1. Hf3GeN2 in P63/mmc: r2SCAN N(EF) 0.28 per eV per atom